Simulation summary

Within DFT (r2SCAN), La3Rh4Sn13 (Pm-3n) is found to have a mean Bader basin volume V_Bader of La of 22.4 Å3, a mean Bader basin volume V_Bader of Rh of 20.9 Å3 and a mean Bader basin volume V_Bader of Sn of 24.7 Å3.

Nb6RhSb (Pm-3) was studied in DFT (r2SCAN), where its mean Bader basin volume V_Bader of Nb equals 16.3 Å3, its mean Bader basin volume V_Bader of Rh equals 21.1 Å3 and its mean Bader basin volume V_Bader of Sb equals 23.0 Å3.

Within r²SCAN+rVV10, Tl₂HgSn₃Br₈ (#160) is found to have a mean Bader basin volume V_Bader of Tl of 38.3 Å3, a mean Bader basin volume V_Bader of Hg of 49.1 Å3, a mean Bader basin volume V_Bader of Sn of 23.8 Å3 and a mean Bader basin volume V_Bader of Br of 40.4 Å3.

ErIrSn (P-62m) was studied in DFT (r2SCAN), where its mean Bader basin volume V_Bader of Er equals 15.1 Å3, its mean Bader basin volume V_Bader of Ir equals 25.8 Å3 and its mean Bader basin volume V_Bader of Sn equals 20.9 Å3.

NaCu₄Sb₂ (#166) was studied in DFT (r2SCAN), where its mean Bader basin volume V_Bader of Na equals 10.4 Å3, its mean Bader basin volume V_Bader of Cu equals 13.5 Å3 and its mean Bader basin volume V_Bader of Sb equals 33.8 Å3.

Within DFT (r2SCAN), TiRhPdAl (I-4m2) is found to have a mean Bader basin volume V_Bader of Ti of 9.4 Å3, a mean Bader basin volume V_Bader of Rh of 21.1 Å3, a mean Bader basin volume V_Bader of Pd of 19.6 Å3 and a mean Bader basin volume V_Bader of Al of 7.6 Å3.

Zr2Mo3Cr (R-3m) was studied in DFT (r2SCAN), where its mean Bader basin volume V_Bader of Zr equals 15.1 Å3, its mean Bader basin volume V_Bader of Mo equals 20.4 Å3 and its mean Bader basin volume V_Bader of Cr equals 15.0 Å3.

LaAg₈In₃ (#156) was studied in DFT (r2SCAN), where its mean Bader basin volume V_Bader of La equals 22.2 Å3, its mean Bader basin volume V_Bader of Ag equals 19.4 Å3 and its mean Bader basin volume V_Bader of In equals 23.5 Å3.